[r²SCAN+U] V2O3F [Amm2]: effective electron mass in the b direction = 1.1 mₑ, electron effective mass along c = 23 mₑ
[r²SCAN] GaTiSbO₆ [P4₂nm]: electron effective mass in the ab plane = 1.9 mₑ, electron effective mass along c = 0.61 mₑ